Computed values

r²SCAN+U run on Co3O2F4 (space group P2_1) finished: energy offset of the next same-spin conduction band = 0.00 eV, valence band DOS mass = 15 m_0, effective DOS N_v (T = 300 K) = 1.5e+21 per cm³